Calculated properties

Within DFT-r2SCAN, SrB2O4 [#66] is found to have a crystal density of 3.828 g/cc, a mean distance to the closest neighbouring atom of 1.634 Å, a lattice parameter a of 4.043 Å, a unit-cell parameter b of 8.596 Å, a c-axis lattice parameter of 8.648 Å and an average distance from the Sr site to its 8 nearest neighbors of 2.606 Å.
amorphous Zn0.6In0.4O1.2 was studied in r²SCAN+rVV10 (remark: a learned potential made the glass), where its mass per unit volume equals 6.164 g/cc, its Young's modulus (Y) equals 96.081 GPa, its mean cationic coordination number ⟨CN⟩ equals 4.644, its bond length (mean) equals 2.060 Å and its formation energy relative to the pure elements equals -1.642 eV atom⁻¹.
Within r²SCAN+rVV10, amorphous La50Y22Hf16Zr12 oxide (remark: a learned potential made the glass) is found to have a mass per unit volume of 6.411 g/cc, a Young's modulus (Y) of 102.103 GPa, a mean cationic coordination number ⟨CN⟩ of 6.454, a bond length (mean) of 2.339 Å and a formation energy relative to the pure elements of -3.744 eV atom⁻¹.
Within r²SCAN+rVV10, amorphous Ge0.38Se0.57S0.05 (remark: a learned potential made the glass) is found to have a mass per unit volume of 4.242 g/cc, a Young's modulus (Y) of 20.223 GPa, an average coordination number of 2.743, a bond length (mean) of 2.383 Å and a formation energy relative to the pure elements of -0.196 eV atom⁻¹.
C15 ScIr2 was studied in DFT-r2SCAN, where its crystal density equals 14.32 g/cc, its ΔE vs. competing phases equals 37 meV per atom, its E_coh equals 6.90 eV atom⁻¹ and its N(EF) equals 0.61 per eV per atom.
amorphous Si0.51Ta0.32Al0.17O2.075 was studied in a learned potential, where its density (d) equals 3.815 g/cc, its number density equals 64.191 atoms/nm³ and its mean cationic coordination number equals 4.365.
amorphous Ge35Te34Se31 was studied in r²SCAN+rVV10 (remark: a learned potential made the glass), where its mass per unit volume equals 4.969 g/cc, its Young's modulus (Y) equals 21.885 GPa, its average coordination number equals 2.730, its bond length (mean) equals 2.536 Å and its formation energy relative to the pure elements equals -0.060 eV atom⁻¹.
amorphous Al49Si34La17 oxynitride with 8% N was studied in r²SCAN+rVV10 (remark: a learned potential made the glass), where its volumetric mass density equals 3.61 g/cc.
Within r²SCAN+rVV10, melt-quenched amorphous Al<sub>0.35</sub>Hf<sub>0.35</sub>Zr<sub>0.3</sub>O<sub>1.82</sub> (remark: a learned potential made the glass) is found to have a volumetric mass density of 6.33 g/cc.
Within r²SCAN+rVV10, amorphous Ta39Ti33Zr28 oxide (remark: a learned potential made the glass) is found to have a volumetric mass density of 6.16 g/cc.
Within r²SCAN+rVV10, Ga2SiSe4 [#23] is found to have a crystal density of 4.44 g/cc, a ΔE vs. competing phases of 119 meV per atom and an E_coh of 3.58 eV atom⁻¹.
Ba4ZrIr2O12 [#166] was studied in DFT-r2SCAN, where its crystal density equals 7.50 g/cc, its ΔE vs. competing phases equals -18 meV per atom and its E_coh equals 5.65 eV atom⁻¹.
CaZrTi2O7 [#2] was studied in r²SCAN+rVV10, where its crystal density equals 4.48 g/cc, its ΔE vs. competing phases equals -5 meV per atom and its E_coh equals 7.01 eV atom⁻¹.
Within r²SCAN+rVV10, TaRuSe4 [Pmn21] is found to have a crystal density of 7.68 g/cc.
Within r²SCAN+rVV10, amorphous Zr59Hf31Nb10 oxide (remark: a learned potential made the glass) is found to have a mass per unit volume of 6.690 g/cc, a Young's modulus (Y) of 140.658 GPa, a mean cationic coordination number ⟨CN⟩ of 6.492, a bond length (mean) of 2.116 Å and a formation energy relative to the pure elements of -3.587 eV atom⁻¹.
Within DFT-PBEsol, Hf4ZnSnC2 [#187] is found to have a crystal density of 11.61 g/cc, a mean distance to the closest neighbouring atom of 2.439 Å, a lattice parameter a of 3.273 Å, a c-axis lattice parameter of 14.21 Å and an average distance from the C site to its 6 nearest neighbors of 2.255 Å.
SnPbSi2O8 [#65] was studied in DFT-r2SCAN, where its crystal density equals 6.852 g/cc, its mean distance to the closest neighbouring atom equals 1.843 Å, its lattice parameter a equals 6.331 Å, its unit-cell parameter b equals 6.519 Å, its c-axis lattice parameter equals 5.990 Å and its average distance from the Pb site to its 6 nearest neighbors equals 2.124 Å.
amorphous Si61B26Ba7Ti6 oxide was studied in r²SCAN+rVV10 (remark: a learned potential made the glass), where its mass per unit volume equals 2.502 g/cc, its Young's modulus (Y) equals 49.021 GPa, its mean cationic coordination number ⟨CN⟩ equals 3.991, its bond length (mean) equals 1.734 Å and its formation energy relative to the pure elements equals -2.919 eV atom⁻¹.
Within r²SCAN+rVV10, amorphous Hf0.42Si0.24Zr0.23Al0.11O1.945 (remark: a learned potential made the glass) is found to have a volumetric mass density of 6.13 g/cc.
Within DFT-r2SCAN, ZnCu4In [F-43m] is found to have a crystal density of 8.765 g/cc, a mean distance to the closest neighbouring atom of 2.577 Å, a lattice parameter a of 6.905 Å and an average distance from the Zn site to its 16 nearest neighbors of 2.894 Å.
VFe8 [#139] was studied in DFT-r2SCAN, where its crystal density equals 7.80 g/cc.
Within r²SCAN+rVV10, amorphous Hf0.55Si0.26Al0.19O1.905 (remark: a learned potential made the glass) is found to have a volumetric mass density of 6.42 g/cc.
Within r²SCAN+U, Cu3CdO4 [Pm-3n] is found to have a crystal density of 7.13 g/cc.
Within DFT-PBEsol, RhAg7 [#225] is found to have a crystal density of 11.01 g/cc, a mean distance to the closest neighbouring atom of 2.839 Å, a lattice parameter a of 8.030 Å and an average distance from the Rh site to its 12 nearest neighbors of 2.839 Å.